DFT results

C10H10Cl2CuN2 in P21/c was studied in r2SCAN+rVV10, where its occupation n_2p per N atom equals 3.6, its occupied N 2p band centre relative to the VBM equals -5.37 eV, its occupation n_1s per H atom equals 0.7, its occupied H 1s band centre relative to the VBM equals -6.48 eV, its occupation n_3d per Cu atom equals 9.3 and its occupied Cu 3d band centre relative to the VBM equals -2.12 eV.

Within r2SCAN, Pd5Te in Cmmm is found to have an occupation n_4d per Pd atom of 9.3, a centroid of the occupied Pd 4d PDOS (EF = 0) of -2.56 eV, an occupation n_5s per Te atom of 1.7, a centroid of the occupied Te 5s PDOS (EF = 0) of -12.47 eV, an occupation n_5p per Te atom of 3.7 and a centroid of the occupied Te 5p PDOS (EF = 0) of -5.49 eV.